First-principles data

monoclinic AgSnO(AsO4) (C2/c, No. 15), Ag 3d5/2 core level by HSE → binding energy from the valence band top 363.82 eV
SrPuCl6 (R-3) by r²SCAN+rVV10 shifted to the HSE06 gap → refractive index at long wavelengths 1.78, electronic permittivity 3.17, refractive index at 589 nm 1.83, birefringence at long wavelengths 0.035, birefringence at 589 nm 0.046, Abbe number 21
NaCl-type chromium monocarbide, biaxially strained by -1% in the (001) plane by GGA-PBEsol (remark: without LO-TO splitting) → highest zone-center phonon 519 cm-1
hexagonal LaAgAs (P6_3/mmc, No. 194) by r²SCAN → volume 24 Å³/atom
orthorhombic InAl3AsBi3 (Amm2, No. 38) by GGA-PBEsol → lowest optical phonon at the zone centre (negative if imaginary) 28.50 cm⁻¹
NaMgF3 (Pnma), holes by r²SCAN+SOC (remark: The holes are so heavy that they may hop rather than move in bands, which the calculation assumes) → Seebeck coefficient at 300 K (doping 1e+18 per cm³) 877 μV/K, Seebeck coefficient at 300 K (doping 1e+19 per cm³) 678 μV/K, Seebeck coefficient at 300 K (doping 1e+20 per cm³) 480 μV/K, Seebeck coefficient at 300 K (doping 1e+21 per cm³) 283 μV/K
tetragonal BaZrN2 (P4/nmm, No. 129), substitutional K on the Ba site, at the allowed chemical potentials that minimize its formation energy by r²SCAN with HSE06 band edges → formation energy with Fermi level at valence band top (charge 0) 2.07 eV, formation energy with Fermi level at valence band top (charge -1) 2.08 eV
SrMg4InPd2 (Immm) by optB88-vdW → theoretical band gap 0.0 eV